Simulation summary

formula & symmetry & system & theory & remark & net moment [μB per atom] \\
\hline
Na₄ScPa₃Te₈ & R-3m, rhombohedral & - & r²SCAN+rVV10 & - & 0.00 \\
K3OsS4 & I4/mmm & - & PBEsol & - & 0.08 \\
Na3Np2TiS6 & C2/m & - & r2SCAN & - & 0.75 \\
BaY₂NiO₅ & Immm, orthorhombic & - & r²SCAN+U & - & 0.00 \\
monoclinic Ba₂CuSi₂O₇ & - & - & r2SCAN & - & 0.00 \\
GdRu2B2 & Fddd & (010) surface, 6.7 Å film & r2SCAN & - & 1.42 \\
K4NiAs2 & R-3m & - & r²SCAN+rVV10 & - & 0.00 \\
BaMgTe₂ & Pnma, orthorhombic & - & r2SCAN & - & 0.00 \\
FeAlSi & I4mm, tetragonal & - & r2SCAN & the magnetic order is undecided & 0.00 \\
TiBi₂ & Fddd, orthorhombic & - & r2SCAN & - & 0.00 \\
Mo₂BC (molybdenum boron carbide) & Cmcm, orthorhombic & - & r2SCAN & - & 0.00 \\
Cs₂BaSrI₆ & P2₁/c, monoclinic & - & r2SCAN & - & 0.00 \\